Computed values

Q: What does r2SCAN give for La3GdO in Pm-3m?
A: The cell volume V (Z = 1) is 140.5 Å³.

Task: estimate the AM05 result for Rb2N2O3Se3 in Pm.
Answer: unit cell volume 271.6 Å³, number of formula units Z 1 and volume per atom 27.16 Å³

Q: What does HSEsol give for RbHgSb in P-6m2?
A: The conventional cell volume is 109.5 Å³ and the number of formula units Z is 1.

Task: estimate the SevenNet-l3i5 (machine-learned potential) result for Fe5ZnO8 in F-43m.
Answer: cell volume V 633.1 Å³ and number of atoms in the cell 56

Task: estimate the PET-MAD-S 1.6 (machine-learned potential) result for PbSn4Te5 in I4/mmm.
Answer: conventional cell volume (20 atoms) 662.0 Å³

Task: estimate the PBE result for MgZn3S4 in P3m1.
Answer: volume of the conventional unit cell 168.6 Å³ and number of formula units Z 1

Q: What does HSE06 give for Ti2SnO6 in Fddd?
A: The unit cell volume is 872.6 Å³, the number of formula units Z is 8 and the volume per atom is 12.12 Å³.

Q: What does r2SCAN give for Na2In3BrCl4 in C2/m?
A: The unit cell volume is 572.2 Å³, the number of atoms in the cell is 20 and the volume per atom is 28.61 Å³.